Ge3S2Te4 (P3m1) by MS-PBEl (remark: doubtful: it includes the strain energy of another functional's geometry) -> formation energy 0.07 eV atom⁻¹
FeCoPt2 (Pmmm) by r2SCAN (remark: doubtful: it includes the strain energy of another functional's geometry) -> formation energy -0.25 eV atom⁻¹
CaCu2GaGe (Imm2) by HSE06 (remark: doubtful: it includes the strain energy of another functional's geometry) -> formation energy -0.32 eV atom⁻¹
Cr5O9 (C2/c) by r2SCAN+U -> formation energy -2.16 eV atom⁻¹
KAl3(SO4)2(OH)6 (R-3m) by HSEsol -> formation energy -2.02 eV atom⁻¹ [experiment: formation enthalpy = -5169.7 kJ/mol, or -2.0608 eV/atom (298.15 K)]
La3LuW6O24 (P1) by LDA (remark: doubtful: it includes the strain energy of another functional's geometry) -> formation energy -2.96 eV atom⁻¹
La2SbSe (Fd-3m) by HSE06 (remark: doubtful: it includes the strain energy of another functional's geometry) -> formation energy -1.87 eV atom⁻¹
NiTiF8 (Imm2) by r2SCAN+rVV10 -> formation energy -2.63 eV atom⁻¹
Ta6TiV3Ag2 (I4mm) by MACE-MPA-0 (machine-learned potential) (remark: doubtful: it relaxed to a cell whose proportions differ from the given one's by over 8%) -> formation energy 0.17 eV atom⁻¹
BaV2Se4 (I422) by r2SCAN -> formation energy -1.27 eV atom⁻¹
Lu2O3 (R-3c) by r2SCAN -> formation energy -3.82 eV atom⁻¹ [experiment: Lu2O3 (Ia-3): formation enthalpy = -1878 kJ/mol (298 K)]
BaSrGa2F10 (C2) by PBEsol -> formation energy -3.17 eV atom⁻¹